Computed values

| Crystal | Symmetry | Functional | d_NN(Sc–C) [Å] | d_NN(Y–C) [Å] | d_NN(Sc–Te) [Å] | d_NN(Y–Te) [Å] |
|---|---|---|---|---|---|---|
| Y3ScC2Te2 | P3m1 | DFT (r2SCAN) | 2.49 | 2.54 | 2.96 | 3.11 |